DFT results

K$_{5}$OBr$_{2}$Cl (space group Immm, #71) by r²SCAN+rVV10 → nearest neighbours (K–O) 2.49 Å, nearest neighbours (K–Br) 3.24 Å, nearest neighbours (K–Cl) 3.59 Å
CrSbS$_{2}$ (space group P2$_{1}$/m, #11) by r2SCAN → nearest neighbours (Cr–S) 2.37 Å, nearest neighbours (Sb–S) 2.69 Å
Ba$_{2}$AgZn$_{3}$ (space group Cm, #8) by r2SCAN → nearest neighbours (Zn–Zn) 2.73 Å, nearest neighbours (Ag–Zn) 2.86 Å, nearest neighbours (Ba–Zn) 3.33 Å, nearest neighbours (Ba–Ag) 3.34 Å
Ni7Ge (space group Fm-3m) by r2SCAN → nearest neighbours (Ni–Ge) 2.48 Å, nearest neighbours (Ni–Ni) 2.48 Å
La$_{8}$Mg$_{3}$ (space group C2/m, #12) by r2SCAN → nearest neighbours (La–Mg) 3.36 Å
La3GaSi2 (space group Pnma) by r2SCAN → nearest neighbours (Ga–Si) 2.53 Å, nearest neighbours (La–Ga) 3.08 Å, nearest neighbours (La–Si) 3.13 Å
TlLa2FeO6 (space group P21/c) by r²SCAN+U → nearest neighbours (Fe–O) 2.02 Å, nearest neighbours (Tl–O) 2.26 Å, nearest neighbours (La–O) 2.38 Å
BaGaF$_{5}$ (space group C2/c, #15) by r2SCAN → nearest neighbours (Ga–F) 1.83 Å, nearest neighbours (Ba–F) 2.55 Å